## WMo3P6As2 in Cm
DFT-HSE06 results
unit cell volume (24 atoms): 359.1 Å³